1. Ti5Mn4Ir (P4/mmm): r2SCAN calculated energy gap 0.00 eV
2. monoclinic ruthenium tetrabromide (RuBr4) (P2/m): HSE06 calculated energy gap 1.52 eV
3. InIrO4 (P21/c): HSE06 calculated energy gap 0.87 eV
4. Au2AgInSb (P3m1): rVV10 calculated energy gap 0.00 eV
5. tetragonal RuNi12Ga3 (P4/mmm): r2SCAN calculated energy gap 0.00 eV
6. Be2GeO4 (I-42m): HSE06 calculated energy gap 6.22 eV
7. orthorhombic NbRh2 (Cmmm): optB88-vdW calculated energy gap 0.00 eV
8. CuSn2Sb3 (Cc): r2SCAN calculated energy gap 0.00 eV
9. tetragonal PbAu2S4 (I41/a): HSE06 calculated energy gap 0.69 eV
10. trigonal PdAu3In6 (P3m1): r2SCAN calculated energy gap 0.00 eV
11. PrMg4Ga2 (Cmmm): r2SCAN (remark: 4f levels left out) calculated energy gap 0.00 eV
12. NaAgF2 (R-3m): DD-r2SCANH+SOC calculated energy gap 5.35 eV
13. Li3AmBr6 (C2): HSE06 calculated energy gap 2.43 eV
14. monoclinic Rb2NaVI6 (C2/m): HSE06 calculated energy gap 1.87 eV
15. orthorhombic YbAlPO (Pmc21): HSE06 calculated energy gap 1.51 eV
16. rhombohedral ZnAl4As4S (R3m), +0.8% biaxial strain in the (0001) plane: HSE06 calculated energy gap 2.19 eV